Simulation summary

compound, symmetry, case, functional, remark, result
InBr3 (indium(III) bromide), R-3, "substitutional F on the Br site, in the growth that favours it most", r2SCAN+rVV10 with HSE06 band edges, further charges may be stable, formation energy with Fermi level in mid gap 0.27 eV
LuNi4Cd(100) surface, F-43m, "outermost layer 2 Ni, subsurface Lu", DFT-r2SCAN, -, work function 4.4 eV